Computed values

Within r2SCAN+U+rVV10, Cs2CrI4 (space group I4/mmm) is found to have a principal component of the electric field gradient at the cesium site of -0.40 ×10²¹ V/m², a cesium electric field gradient (EFG) asymmetry parameter of 0.00, a Cs quadrupolar coupling constant C_Q (absolute value) of 0.033 MHz, a highest Cs NQR frequency of 0.007 MHz, a principal component of the electric field gradient at the chromium site of 2.42 ×10²¹ V/m² and a chromium electric field gradient (EFG) asymmetry parameter of 0.00.
Within r2SCAN+rVV10, the MgF₂(110) (rutile type)/Ag(001) interface (remark: this method failed a lab check: a work of adhesion's change between two substrates) is found to have a separation work of 0.52 J/m², an adhesion energy W_ad (capped at twice the metal's surface energy) of 0.52 J/m² and a wetting angle of 127 °.
ordered CdS₀.₇₅Te₀.₂₅ (space group Pmn2₁, no. 31) was studied in TM (remark: doubtful: it includes the strain energy of another functional's geometry), where its formation enthalpy equals -0.52 eV per atom.
Within HSE06, La on Zr's site next to Y on Zr's site in ZrSiO4 (space group I41/amd) (remark: a lower state of La_Zr–Y_Zr(+1) may be missing) is found to have a M_tot (q = +1) of 3 μB.